DFT results

[r2SCAN] PdCuSn2 in P21/m: energy above hull = 75 meV/atom, cohesive energy = 3.81 eV/atom, states at Fermi level = 0.32 per eV per atom, unenhanced Sommerfeld coefficient = 3.04 mJ/(mol K²), density = 9.06 g/cm³, formation energy with spin-orbit coupling = -0.173 eV/atom
[r2SCAN] SrCaGa in Pnma: energy above hull = 63 meV/atom, cohesive energy = 2.55 eV/atom, states at Fermi level = 0.63 per eV per atom, unenhanced Sommerfeld coefficient = 4.44 mJ/(mol K²), density = 3.24 g/cm³
[r2SCAN] CeNp5P6 in C2/m: energy above hull = 0.0 meV/atom, cohesive energy = 5.43 eV/atom, states at Fermi level = 0.41 per eV per atom, unenhanced Sommerfeld coefficient = 11.4 mJ/(mol K²), density = 8.59 g/cm³
[r2SCAN] AmPd2Au3 in P6/mmm: energy above hull = 0.0 meV/atom, cohesive energy = 3.96 eV/atom, states at Fermi level = 0.67 per eV per atom, unenhanced Sommerfeld coefficient = 9.54 mJ/(mol K²), density = 14.68 g/cm³, formation energy with spin-orbit coupling = -0.516 eV/atom
[r2SCAN] Mg8AgAu2 in C2/m: energy above hull = 94 meV/atom, cohesive energy = 2.39 eV/atom, states at Fermi level = 0.32 per eV per atom, unenhanced Sommerfeld coefficient = 8.4 mJ/(mol K²), density = 5.03 g/cm³, formation energy with spin-orbit coupling = -0.279 eV/atom
[r2SCAN+rVV10] Ba6SbPo2I3 in C2/m: energy above hull = 0.0 meV/atom, cohesive energy = 3.84 eV/atom, states at Fermi level = 0.37 per eV per atom, unenhanced Sommerfeld coefficient = 10.6 mJ/(mol K²), density = 5.50 g/cm³, formation energy with spin-orbit coupling = -1.688 eV/atom
[r2SCAN] CoPt3Sb8 in R-3: energy above hull = 38 meV/atom, cohesive energy = 3.90 eV/atom, states at Fermi level = 0.30 per eV per atom, unenhanced Sommerfeld coefficient = 8.4 mJ/(mol K²), density = 10.08 g/cm³, formation energy with spin-orbit coupling = -0.380 eV/atom
[r2SCAN] LaMgB12 in P4/mmm: energy above hull = 76 meV/atom, cohesive energy = 6.03 eV/atom, states at Fermi level = 0.08 per eV per atom, unenhanced Sommerfeld coefficient = 2.7 mJ/(mol K²), density = 3.46 g/cm³
[r2SCAN] K2Pu3O6 in C2/m: energy above hull = 44 meV/atom, cohesive energy = 5.51 eV/atom, states at Fermi level = 0.33 per eV per atom, unenhanced Sommerfeld coefficient = 8.6 mJ/(mol K²), density = 7.30 g/cm³, formation energy with spin-orbit coupling = -2.921 eV/atom
[r2SCAN] La3YAu2 in Pmc21: energy above hull = 22 meV/atom, cohesive energy = 4.42 eV/atom, states at Fermi level = 0.84 per eV per atom, unenhanced Sommerfeld coefficient = 11.82 mJ/(mol K²), density = 8.41 g/cm³, formation energy with spin-orbit coupling = -0.658 eV/atom
[r2SCAN] Ba6SrMg2 in C2/m: energy above hull = 39 meV/atom, cohesive energy = 1.95 eV/atom, states at Fermi level = 0.78 per eV per atom, unenhanced Sommerfeld coefficient = 16.47 mJ/(mol K²), density = 3.28 g/cm³
[r2SCAN] WFe5Al4 in P4/mmm: energy above hull = 83 meV/atom, cohesive energy = 4.70 eV/atom, states at Fermi level = 0.52 per eV per atom, unenhanced Sommerfeld coefficient = 12.2 mJ/(mol K²), density = 7.48 g/cm³, formation energy with spin-orbit coupling = -0.130 eV/atom
[r2SCAN+rVV10] KCu6Cl12 in R-3: energy above hull = 18 meV/atom, cohesive energy = 3.12 eV/atom, states at Fermi level = 0.51 per eV per atom, unenhanced Sommerfeld coefficient = 22.8 mJ/(mol K²), density = 3.32 g/cm³
[r2SCAN] ScOsGe in P-62m: energy above hull = 0.0 meV/atom, cohesive energy = 6.04 eV/atom, states at Fermi level = 0.23 per eV per atom, unenhanced Sommerfeld coefficient = 1.62 mJ/(mol K²), density = 10.62 g/cm³, formation energy with spin-orbit coupling = -0.683 eV/atom
[r2SCAN+U+rVV10] PbMnO3 in P2/c: energy above hull = 132 meV/atom, states at Fermi level = 0.11 per eV per atom, unenhanced Sommerfeld coefficient = 1.25 mJ/(mol K²), density = 7.29 g/cm³, formation energy with spin-orbit coupling = -1.498 eV/atom
[r2SCAN] Ni12PtSb3 in P4/mmm: energy above hull = 55 meV/atom, cohesive energy = 4.40 eV/atom, states at Fermi level = 0.86 per eV per atom, unenhanced Sommerfeld coefficient = 32.3 mJ/(mol K²), density = 10.59 g/cm³, formation energy with spin-orbit coupling = -0.074 eV/atom